Task: estimate the DFT-HSE06 result for Ba₂Fe₂OS₂F₂ (space group I4/mmm, no. 139).
Answer: IR intensity of the strongest mode (HSE06) 1243 km/mol per formula unit, total IR intensity per unit volume (HSE06) 24.47 km/mol per Å³, HSE06 IR intensity ratio I_max/ΣI 31 % and HSE06 maximum zone-center phonon frequency without the non-analytical term correction 418 1/cm

Q: What does r²SCAN+rVV10 give for ordered Mg₀.₅Zn₀.₅Se (space group Pmn2₁, no. 31)?
A: The electron DOS mass mde is 0.17 m0, the effective DOS Nc (T = 300 K) is 1.8e+18 per cm³, the energy of the next conduction band above the lowest one is 0.86 eV, the hole effective mass is 0.87 m0, the hole density-of-states effective mass is 1.9 m0 and the effective DOS Nv (T = 300 K) is 6.6e+19 per cm³.

Q: What does DFT-r2SCAN give for MoPt₆Zn intermetallic (space group P4/mmm, no. 123)?
A: The main component Vzz of the EFG tensor at Mo is 0.97 ×10²¹ V/m², the molybdenum electric field gradient (EFG) asymmetry parameter is 0.00, the unsigned quadrupole coupling constant (QCC) of Mo is 0.514 MHz, the highest Mo NQR frequency is 0.154 MHz, the main component Vzz of the EFG tensor at Zn is 0.13 ×10²¹ V/m² and the zinc electric field gradient (EFG) asymmetry parameter is 0.00.

Q: What does DFT-HSE06 give for Co on Ga's site in GaVO4 (space group C2/m)?
A: The transition level (3+/+) above Ev is 0.28 eV, the transition level (3+/+) below Ec is 3.43 eV, the donor level (+/0) above Ev is 0.87 eV, the donor ionization energy (+/0) is 2.84 eV, the acceptor ionization energy (0/−) is 2.00 eV and the acceptor level (0/−) below Ec is 1.71 eV.